Ni8Ge2As (No. 12) was studied in r2SCAN, where its worst-axis ρ_0λ equals 18.3 ×10⁻¹⁶ Ω m².
Within r²SCAN+rVV10, tetragonal BaO2 (001) on monoclinic Y2MoO6 (100) is found to have an interfacial work of separation of 0.904 J/m², a shortest interatomic distance across the interface of 2.25 Å and an interface dipole of -0.437 eV.
Within r2SCAN, Cu3TeS4 (No. 31) is found to have a mean atoms-in-molecules (AIM) charge on Cu of 0.60 e, a mean atoms-in-molecules (AIM) charge on Te of 1.02 e and a mean atoms-in-molecules (AIM) charge on S of -0.70 e.
the InBi(10-11) surface (No. 186) (terminated by a half layer of In, with Bi beneath) was studied in r²SCAN+rVV10, where its work function φ equals 4.87 eV.
Within r2SCAN, TaRh2Ir8 (No. 12) is found to have an unscreened Drude ħω_p of 4.80 eV, a minimum principal-axis bare plasma energy ħω_p,min of 4.70 eV, a plasmonic figure of merit −ε′/ε″ at 633 nm of 0.57, a solar absorptance α_s (opaque) of 24 %, a T_vis of a 10 nm film of 11 % and a width of the hyperbolic region of 0.00 eV.
Within optPBE-vdW, Sb substituting for W (site 1 of 3) in W3VS7Te (P3m1) (1 in 12) (remark: doubtful: it includes the strain energy of another functional's geometry) is found to have a substitution energy E_sub of 5.05 eV.
Holes in rucklidgeite (PbBi2Te4) was studied in HSE06 + spin-orbit coupling, where its thermoelectric power at 900 K and a carrier density of 1e+18 cm⁻³ equals 42 uV/K, its thermoelectric power at 900 K and a carrier density of 1e+19 cm⁻³ equals 81 uV/K and its thermoelectric power at 900 K and a carrier density of 1e+20 cm⁻³ equals 204 uV/K.
Within r²SCAN + spin-orbit coupling, Zr2Pd2InSb (No. 122) (remark: The undoped crystal's own electrons and holes change the coefficient by 10 μV/K or more up to 10¹⁹ per cm³ at 600 K and up to 10²⁰ at 900 K, and the second set's often at heavier doping and lower temperature too. Those values, of which some even have their sign reversed, hang on the gap, and on giving electrons and holes the same relaxation time. HSE06 gives these bands a gap of 0.63 eV) is found to have an undoped thermopower at 300 K with ∇T along a of -252 uV/K, an undoped thermopower at 600 K with ∇T along a of -137 uV/K, an undoped thermopower at 900 K with ∇T along a of -116 uV/K, a Seebeck coefficient along c at zero doping and T = 300 K of -430 uV/K, a Seebeck coefficient along c at zero doping and T = 600 K of -304 uV/K and a Seebeck coefficient along c at zero doping and T = 900 K of -251 uV/K.